DFT results

Calculations on trigonal TlGa$_3$Al$_2$P$_6$ [P3m1, no. 156] with PBEsol yield a unit cell volume of 255.1 Å³, a number of atoms in the cell of 12 and a volume per atom of 21.26 Å³.